First-principles data

crystal; symmetry; case; method; remark; result
As(0001) contact to ML h-BN; -; -; r2SCAN+rVV10 with HSE06 band edges; -; "electron barrier 3.207 eV; hole barrier 2.413 eV"
BaInN; P4/nmm; -; hybrid DFT (HSE06); -; density of states within about 0.4 eV of the Fermi level 0.177 states/eV per atom
C10H6Cd2O10; C2/c; -; r2SCAN+rVV10; -; "electrons per atom (filled shells, O 2p) 4.8; band centre from the valence band top (filled shells, O 2p) -3.36 eV"
Ag(O2)F2; C2/m; -; hybrid DFT (HSE06); -; calculated least direct gap 2.37 eV
P2/c Lu2WO6(101)/Pnma TcP3(100); -; -; r2SCAN+rVV10; -; "work of separation 1.29 J/m²; shortest distance across 1.64 Å; interface dipole -0.53 eV"
CrAs3; Im-3; -; DFT (r2SCAN); -; "states at the Fermi level per eV per atom of its element (Cr 3d) 0.11; states at the Fermi level per eV per atom of its element (As 4s) 0.017; states at the Fermi level per eV per atom of its element (As 4p) 0.10"
WRhPt; Imm2; -; DFT (r2SCAN); -; volume 14.7 Å³ per atom
rock-salt InTe; -; -; r2SCAN+rVV10; -; "interband ε2 (0.5 eV) 0.00; interband ε2 (0.75 eV) 0.00; interband ε2 (1 eV) 0.00; interband ε2 (1.25 eV) 0.00; interband ε2 (1.5 eV) 0.01; interband ε2 (2 eV) 3.6"
BaSbAsO6; P312; at T = 600 K; DFT (r2SCAN); -; "median speed (heat carriers along the worst direction) 1.8 km/s; median lifetime (heat carriers along the worst direction) 6.7 ps"
PtNi3Ge4; Pm; -; BLYP; -; volume 15.7 Å³ per atom
FeTaTe2; Cm; -; r2SCAN+rVV10; -; "energy above hull 98 meV/atom; cohesive energy 4.79 eV/atom; density 8.40 g/cm³; formation energy with spin-orbit coupling -0.214 eV/atom"
CrAu5; Cmmm; -; PBEsol+SOC; -; "density of states within about 0.4 eV of the Fermi level 0.436 states/eV per atom; largest spin moment on one atom 3.569 μB; largest orbital moment on one atom, in size 0.027 μB"
SrTe2F10; C2/c; interstitial fluorine; DD-RSH-CAM; further charges may be stable; "transition level above valence band (+1/-1) 4.05 eV; transition level below conduction band (+1/-1) 5.01 eV"
Zr3MoRh2; P4/mmm; -; DFT (r2SCAN); -; states at the Fermi level 0.63 per eV per atom
Cs2Ce2PaSe6; C2/m; -; r2SCAN+rVV10; -; "calculated least direct gap 0.92 eV; calculated band gap with spin-orbit coupling 0.50 eV"
Mo3P; I-42m; -; DFT (r2SCAN); -; "plasma energy 2.7 eV; root mean square Fermi speed 0.23 ×10⁶ m/s; states of both spins at Fermi level 0.75 per eV per atom; electron phonon coupling lambda 0.94; transport electron phonon coupling 0.93; phonon energy below which half of the transport coupling lies 19 meV"
CsKGeTeS2; C2/m; -; r2SCAN+rVV10 shifted to the HSE06 gap; -; "refractive index at long wavelengths 2.08; electronic permittivity 4.34; refractive index at 589 nm 2.19; birefringence at long wavelengths 0.254; birefringence at 589 nm 0.340; onset of direct absorption at 1 per μm 2.78 eV"
C11H10Br2N4; C2/c; -; r2SCAN + SOC; -; "valence spin splitting 0.00 meV; valence spin splitting coefficient α 0.00 eV Å; conduction spin splitting 0.00 meV; conduction spin splitting coefficient α 0.00 eV Å"
TaNbWMn; F-43m; -; DFT (r2SCAN); -; "interband ε2 (0.5 eV) 59; interband ε2 (0.75 eV) 45; interband ε2 (1 eV) 39; interband ε2 (1.25 eV) 38; interband ε2 (1.5 eV) 29; interband ε2 (2 eV) 27"
CaMg4Au5; P4/mmm; -; DFT (r2SCAN); -; "colour CIELAB (L*) 91; colour CIELAB (a*) 0.00; colour CIELAB (b*) -2; colour CIELAB (C*) 2"
Cs2CeSnSe4; P2/m; -; r2SCAN+rVV10; -; electron mass (along b) 5.8 m_e
Cd2Mn3O8; C2/m; -; r2SCAN+U; -; "rms displacement along one axis at 0 K (Cd) 0.036 Å; rms displacement along one axis at 0 K (Mn) 0.035 Å; rms displacement along one axis at 0 K (O) 0.052 Å"
TlUCl5; C2/c; -; r2SCAN+U; -; formation energy -1.83 eV per atom
K2Ni(SO4)2·6H2O; P21/c; -; r2SCAN+U; -; "field gradient Vzz (K) 0.64 ×10²¹ V/m²; field gradient's asymmetry (K) 0.72; quadrupole coupling size (K) 0.929 MHz; highest NQR line (K) 0.503 MHz; field gradient Vzz (Ni) -3.40 ×10²¹ V/m²; field gradient's asymmetry (Ni) 0.24"
NbMoTe4; P-6m2; -; hybrid DFT (HSE06); -; density of states within about 0.2 eV of the Fermi level 0.408 states/eV per atom
BaSrPd2As4; Amm2; -; DFT (r2SCAN); -; "plasma frequency 4.07 eV; rms Fermi velocity 6.91 ×10⁵ m/s; resistivity times mean free path 21.9 ×10⁻¹⁶ Ω m²; lowest plasma frequency 2.24 eV; highest plasma frequency 5.16 eV; resistivity times mean free path along best axis 15.1 ×10⁻¹⁶ Ω m²"
Y2Zr24O51; Pmm2; -; DFT (r2SCAN); -; "hole mass (along a) 1.2 m_e; hole mass (along b) 1.4 m_e"
Hf2Se3S3; Pm; -; r2SCAN+rVV10 shifted to the HSE06 gap; -; "calculated onset above band gap 0.69 eV; onset of direct absorption at 10 per μm 2.26 eV; direct absorption at 589 nm 7.8 per μm; efficiency of an ideal solar cell 0.5 μm thick by direct absorption 15.3 %"
Mg3MnO4; I4/mmm; -; hybrid DFT (HSE06); -; "electronic permittivity 3.40; refractive index 1.84; birefringence 0.027; reflectance below the gap 0.088; electronic polarisability 8.32 Å³ per formula unit"
CaY3Zr2N6; C2/m; neutral nitrogen vacancy (next to 2 Ca, 3 Y and 1 Zr), 36-atom cell, chemical potentials of the pure elements; DFT (r2SCAN); -; formation energy 3.87 eV
Hf6PtAs2; P-62m; -; DFT (r2SCAN); -; "unscreened plasma energy of free electrons 3.59 eV; least unscreened plasma energy over polarisations 2.05 eV; lowest plasmon 19.02 eV; sunlight absorbed by an opaque piece 44 %; daylight through a 10 nm film 21 %; width of hyperbolic range 0.00 eV"
Hg3As2I2; C2/m; under an applied pressure of 2 GPa; vdW-DF2; -; volume 34.2 Å³ per atom